Calculated properties

| formula | symmetry | theory | remark | result | measured |
|---|---|---|---|---|---|
| CaPbCu<sub>2</sub>F<sub>8</sub> | I-4 | r2SCAN+U | - | E_above_hull 77 meV per atom; mass per unit volume 5.27 g cm⁻³; formation energy E<sub>f</sub> calculated with spin–orbit coupling (SOC) -2.554 eV per atom | - |
| Rb<sub>3</sub>K<sub>3</sub>PuI<sub>8</sub> | R-3m | r2SCAN+U | - | E_above_hull 2 meV per atom; mass per unit volume 3.61 g cm⁻³ | - |
| TeSeO4 | Pmmn | r2SCAN+rVV10 | - | E_above_hull 94 meV per atom; E<sub>coh</sub> 3.62 eV per atom; mass per unit volume 4.84 g cm⁻³; formation energy E<sub>f</sub> calculated with spin–orbit coupling (SOC) -0.845 eV per atom | TeSeO4 (Cc): density 4.927 g/cm³ (X-ray diffraction) |
| Rb<sub>3</sub>Ce<sub>3</sub>HfS<sub>8</sub> | R-3m | r2SCAN+rVV10 | - | E_above_hull 23 meV per atom; E<sub>coh</sub> 5.18 eV per atom; mass per unit volume 4.09 g cm⁻³; formation energy E<sub>f</sub> calculated with spin–orbit coupling (SOC) -2.051 eV per atom | - |
| Sr<sub>8</sub>Bi<sub>5</sub>I | I-4 | r2SCAN+rVV10 | - | E_above_hull 0.0 meV per atom; E<sub>coh</sub> 3.38 eV per atom; mass per unit volume 5.98 g cm⁻³; formation energy E<sub>f</sub> calculated with spin–orbit coupling (SOC) -1.229 eV per atom | - |
| KNa<sub>2</sub>YBr<sub>6</sub> | R3 | r2SCAN+rVV10 | - | E_above_hull 26 meV per atom; E<sub>coh</sub> 3.61 eV per atom; mass per unit volume 3.37 g cm⁻³ | - |
| Li<sub>2</sub>NbVOs<sub>2</sub>Ge<sub>2</sub> | P-4m2 | DFT (r2SCAN) | - | E_above_hull 0.0 meV per atom; E<sub>coh</sub> 5.17 eV per atom; mass per unit volume 10.36 g cm⁻³; formation energy E<sub>f</sub> calculated with spin–orbit coupling (SOC) -0.379 eV per atom | - |
| SrCa2RhO6 | P21/c | DFT (r2SCAN) | - | E_above_hull 89 meV per atom; E<sub>coh</sub> 5.01 eV per atom; mass per unit volume 4.50 g cm⁻³ | - |
| barium scandium tantalum selenide Ba2ScTaSe6 | Fm-3m | r2SCAN+rVV10 | - | E_above_hull 86 meV per atom; E<sub>coh</sub> 5.03 eV per atom; mass per unit volume 5.93 g cm⁻³; formation energy E<sub>f</sub> calculated with spin–orbit coupling (SOC) -1.709 eV per atom | - |
| Sc<sub>2</sub>SeSBr<sub>2</sub> | Pmm2 | r2SCAN+rVV10 | - | E_above_hull 11 meV per atom; E<sub>coh</sub> 4.89 eV per atom; mass per unit volume 3.85 g cm⁻³ | - |
| FrKNaSb | P-3m1 | r2SCAN+rVV10 | - | E_above_hull 10 meV per atom; mass per unit volume 4.01 g cm⁻³; formation energy E<sub>f</sub> calculated with spin–orbit coupling (SOC) -0.552 eV per atom | - |
| RbNa<sub>2</sub>NbBr<sub>8</sub> | P-1 | r2SCAN+rVV10 | - | E_above_hull 110 meV per atom; E<sub>coh</sub> 3.16 eV per atom; mass per unit volume 3.48 g cm⁻³ | - |
| Ba<sub>2</sub>PmPaAs<sub>4</sub> | P2/m | r2SCAN+rVV10 | 4f levels left out | E_above_hull 5 meV per atom; mass per unit volume 6.50 g cm⁻³; formation energy E<sub>f</sub> calculated with spin–orbit coupling (SOC) -1.472 eV per atom | - |
| Fr<sub>2</sub>PtBi<sub>2</sub> | Cmcm | r2SCAN+rVV10 | - | E_above_hull 0.0 meV per atom; mass per unit volume 8.45 g cm⁻³; formation energy E<sub>f</sub> calculated with spin–orbit coupling (SOC) -0.408 eV per atom | - |
| Sm-211 (BaSm<sub>2</sub>CuO<sub>5</sub>) | - | DFT (r2SCAN) | 4f levels left out | E_above_hull 0.0 meV per atom; mass per unit volume 7.44 g cm⁻³; net magnetisation without the 4f contribution 0.00 μB per formula unit | - |
| sodium hexabromorhenate(IV) | R-3 | r2SCAN+rVV10 | - | E_above_hull 0.0 meV per atom; E<sub>coh</sub> 3.17 eV per atom; mass per unit volume 4.63 g cm⁻³; formation energy E<sub>f</sub> calculated with spin–orbit coupling (SOC) -1.027 eV per atom | - |